Simulation summary

Q: What does DFT (PBEsol) give for orthorhombic ScAuCu (space group Cmcm, no. 63)?
A: The mean density of states in a window of roughly ±0.2 eV centred on EF is 0.518 states/eV per atom, the polycrystalline shear modulus in the Voigt-Reuss-Hill approximation is 44.85 GPa, the modulus of elasticity (Hill average) is 120.2 GPa, the direction-averaged ωp is 4.522 eV, the directionally averaged resistivity–mean free path product is 14.02 10⁻¹⁶ Ω m² and the Voigt-Reuss-Hill Poisson ratio ν_VRH is 0.340.